Calculated properties

[r2SCAN+U] Al₄FeO₇ (Cmcm): electron mass (along c) = 0.45 m_e, electron mass (along b) = 0.46 m_e, electron mass (along a) = 0.48 m_e
[r²SCAN] Ag3Bi3SnS8 (R-3m): electron mass (in the ab plane) = 0.49 m_e, electron mass (along c) = 1.6 m_e
[r2SCAN+rVV10] Au₂ZnBr₄ (I4̄2m): electron mass (in the ab plane) = 0.22 m_e, electron mass (along c) = 0.26 m_e
[r²SCAN] Hf2O(PO4)2 (Cmce): electron mass (along b) = 1.1 m_e, electron mass (along a) = 1.3 m_e